ZrTaNbMoS8 [Pmm2] was studied in r2SCAN+D3(BJ), where its unit cell volume (Z = 1) equals 238.5 Å³. Within HSE, Cd2HfO4 [Pbam] is found to have a unit cell volume (Z = 2) of 182.4 Å³ and a volume per atom of 13.03 Å³. Ag2CO3 [C2/c] was studied in r²SCAN, where its unit cell volume (24 atoms) equals 309.4 Å³. CsCrF3 [P3121] was studied in r2SCAN+U, where its unit cell volume equals 248.4 Å³ and its number of atoms in the cell equals 15.